Simulation summary

Task: estimate the DFT-r2SCAN result for Pd2Rh (I4/mmm).
Answer: total spin moment 2.24 μB/formula unit

Task: estimate the r2SCANh result for WBO4 (I41/amd).
Answer: total spin moment 0.00 μB per formula unit

Task: estimate the r2SCAN+U result for C2CoNa3O7 (P1).
Answer: magnetic moment 0.00 μB/formula unit

Q: What does DFT-HSE06 give for Ba2CuO6Te (I4/mmm)?
A: The magnetic moment is 0.00 μB/formula unit.

Q: What does DFT (LDA) give for Co3Fe4Ni (P4/mmm)?
A: The magnetic moment is 16.50 μB/formula unit.

Task: estimate the DFT-r2SCAN result for GaHf3In2 (P-1).
Answer: total spin moment 0.00 μB/formula unit

Q: What does DFT-r2SCAN give for Cu3Ni8 (C2/m) (remark: another spin order may be lower)?
A: The total magnetization is 4.91 μB per formula unit.

Q: What does r2SCAN+U give for Fe8O15Sb2 (R32)?
A: The total magnetic moment is 0.00 μB/formula unit.

Q: What does HISS give for Fe8Zn (I4/mmm)?
A: The total magnetization is 22.91 μB per formula unit.

Q: What does DFT-HSE06 give for AlInS3 (P61)?
A: The total spin moment is 0.00 μB/formula unit.

Task: estimate the DFT-PBE result for Br4Cs4ITl (I4/m).
Answer: total magnetic moment 0.00 μB per formula unit

Task: estimate the DFT-r2SCAN result for CoH7K2 (P63mc).
Answer: total magnetization 0.00 μB per formula unit

Task: estimate the DFT-r2SCAN result for Pd6RhV (P4/mmm).
Answer: magnetic moment per formula unit 0.00 μB

Q: What does r2SCAN+rVV10 give for LaBi2 (P21/c)?
A: The magnetic moment is 0.00 μB/formula unit.

Task: estimate the DFT-r2SCAN result for AsS3Sc4 (R-3m).
Answer: magnetic moment 0.00 μB per formula unit

Task: estimate the LDA (VWN) result for CN2Nb2V (P-3m1).
Answer: net moment per formula unit 0.00 μB